First-principles data

Task: estimate the r2SCAN meta-GGA result for Ru₂Ir₃ in P2₁/m.
Answer: λ at the reflectance dip 630 nm and reflectivity at the dip 63 %

Task: estimate the r2SCAN meta-GGA result for MgAuIn in P-62m.
Answer: λ at the reflectance dip 640 nm and reflectivity at the dip 64 %